Calculated properties

r2SCAN + spin-orbit coupling run on RuMnNb₆ in I4/mmm finished: m_orb(Ru) for M ∥ c = 0.015 μ_B, mL(Ru) with spins along the a direction = 0.009 μ_B
r2SCAN run on (100)-oriented NiReVTi₃O surface in I4₁md finished: surface energy γ = 2.87 J m-2
r2SCAN+rVV10 run on PuHI in P4/nmm finished: Js = 1.04 T, spin polarisation at the Fermi level = 100 %
r2SCAN run on Ga₂Sr₃SbO₉ in P3̄m1 finished: shortest Ga–O distance = 1.96 angstrom, shortest Sb–O distance = 1.96 angstrom, shortest Sr–O distance = 2.74 angstrom
r2SCAN run on Al₇Pd₂Y₂La in R3̄m finished: D(EF) = 0.44 per eV per atom
r2SCAN+U run on VO2 in C2/c (remark: without LO-TO splitting) finished: highest Γ-point phonon frequency = 899 cm-1; vs observed: VO2 (low-temperature phase, P21/c): highest zone-centre phonon 710 cm⁻¹ (infrared-active, E perpendicular to a_m, infrared spectroscopy)
r2SCAN+rVV10 run on a-Ge–Te–S (32 at.% Ge, 30 at.% Te and 38 at.% S) (remark: a learned potential made the glass) finished: harmonic cV at 100 K = 0.211 J/(g K), harmonic cV at 150 K = 0.259 J/(g K), harmonic cV at 200 K = 0.286 J/(g K), harmonic cV at 250 K = 0.302 J/(g K), harmonic cV at 300 K = 0.312 J/(g K), harmonic cV at 400 K = 0.323 J/(g K)
sX-LDA run on ZnPd₆Ta in P4/mmm finished: calculated energy gap = 0.00 eV
r2SCAN run on CuNbZr in P4/nmm finished: D(EF) = 0.84 per eV per atom
r2SCAN run on In₂Rh₃Ti in P4/mmm finished: lattice parameter a = 3.096 angstrom, unit-cell parameter c = 10.03 angstrom
r2SCAN+rVV10 run on RbSb₂Se₄ in P1̄ finished: first-order pressure coefficient of the electronic gap = -73.9 meV/GPa, calculated volumetric deformation potential of the energy gap = 1.49 eV, B = 20.1 GPa
r2SCAN run on AsS₅F in P1 (remark: signs depend on the cell's orientation) finished: d33 coefficient for second-harmonic generation = 2.68 pm/V, d23 coefficient for second-harmonic generation = 2.42 pm/V, d12 coefficient for second-harmonic generation = 1.48 pm/V, d16 coefficient for second-harmonic generation = 1.31 pm/V
r2SCAN run on LaHTe₂ in P2₁/m finished: min. optical phonon freq. at Γ (imag. as negative) = 35.03 cm-1, ε∞ (isotropic average) = 6.987, long-wavelength refractive index n∞ averaged over polarisation directions = 2.643
r2SCAN + spin-orbit coupling run on Se₂S in P2₁, holes in the valence band finished: maximum S²σ/τ at 300 K = 8.1 ×10¹⁰ W/(m K² s), maximum S²σ/τ at 600 K = 27 ×10¹⁰ W/(m K² s), maximum S²σ/τ at 900 K = 46 ×10¹⁰ W/(m K² s)
PBEsol run on Cu₃Ni₆Ru₅Co in P31m finished: mean atomic volume = 11.7 Å³ per atom
r2SCAN+U run on Cr₂F₅ in C2/c finished: elastic modulus c46 = -0.5 GPa
r2SCAN run on Sr2CaAg2Al7 in R-3m, (10-11) surface, ending in half a plane of Ca over Al finished: outward relaxation of surface Ca atoms relative to the slab center = -0.43 angstrom
r2SCAN with HSE06 band edges run on Y4Al2O9 in P21/c, interstitial Al (remark: further charges may be stable) finished: (3+/+) transition level above the valence band = 4.68 eV, (3+/+) transition level below the conduction band = 1.45 eV, (+/0) donor level above the valence band = 5.49 eV, (+/0) donor level below the conduction band = 0.64 eV, (0/3−) transition level above the valence band = 5.63 eV, (0/3−) transition level below the conduction band = 0.49 eV
PBEsol run on AgCuCdSiSe4 in I-4, +2.4% uniaxial strain along [110] finished: min. optical phonon freq. at Γ (imag. as negative) = 30.93 cm-1
r2SCAN run on V3Te4 in C2/m finished: Re(ε) at 633 nm = 9.5, imaginary part of the dielectric function at 633 nm = 7.6
r2SCAN+U, by a search for non-collinear orders run on Mn₃Na₂SiO₆ in P31m finished: net magnetic moment (non-collinear calculation) = 0.00 μB per formula unit
HSE06 + spin-orbit coupling run on CdS₀.₃₁₂₅Se₀.₆₂₅Te₀.₀₆₂₅/ZnTe interface (substrate: GaSb(001)) finished: CBO (ZnTe relative to CdS₀.₃₁₂₅Se₀.₆₂₅Te₀.₀₆₂₅) = 1.315 eV, VBO (CdS₀.₃₁₂₅Se₀.₆₂₅Te₀.₀₆₂₅ relative to ZnTe) = -0.783 eV, calculated bandgap of CdS₀.₃₁₂₅Se₀.₆₂₅Te₀.₀₆₂₅ = 1.427 eV, calculated bandgap of ZnTe = 1.959 eV
r2SCAN+U run on Li₄Ni₃FeP₄O₁₆ in Pm finished: m*_DOS (electrons) = 7.8 m_0, effective conduction band density of states (300 K) = 5.5e+20 per cm³, spacing of the two lowest conduction bands in the spin channel of the CBM = 0.06 eV, energy of the opposite-spin conduction band minimum above the CBM = 0.09 eV, hole density-of-states effective mass = 12 m_0, hole effective density of states (Nv) at 300 K = 1e+21 per cm³
rVV10 run on YPSe₄ in P1̄, P = 0.5 GPa finished: mean atomic volume = 26.7 Å³ per atom
PBEsol run on InScLuF₇ in Amm2 finished: mean atomic volume = 15.2 Å³ per atom
r2SCAN + spin-orbit coupling run on MnVB₃ in Cmcm finished: magneto-crystalline anisotropy energy density K_MCA = 0.40 MJ/m³, anisotropy energy E_ani = 0.10 meV per magnetic atom
r2SCAN run on Zn₂Au₂Zr in Cmcm finished: colour parameter L* = 78, a* value = -1, color parameter b* = 5, C*ab = 5
r2SCAN run on Hf3NiAl2N in Fd-3m finished: Re(ε) at 633 nm = 1.3, imaginary part of the dielectric function at 633 nm = 18
r2SCAN run on AlPdIrHf in F4̄3m finished: elastic modulus c11 = 217 GPa, elastic modulus c12 = 192 GPa, elastic modulus c44 = 64.4 GPa
r2SCAN run on Ga₃ZnPd₄La₂ in P4̄m2 finished: (ρλ)_max (worst transport axis) = 30.6 ×10⁻¹⁶ Ω m²
r2SCAN run on In₆PtRh₅ in Cmmm (remark: metallic, and in good metals electrons carry most of the heat) finished: K/G = 2.68, longitudinal speed of sound = 4.67 km/s, transverse sound velocity = 2.33 km/s, Debye sound velocity vD = 2.62 km/s, θ_Debye = 305 K, κL,min = 0.80 W/(m K)
r2SCAN+rVV10 run on TlTaCl6 in C2/c finished: energy offset between the first and second valence bands = 0.00 eV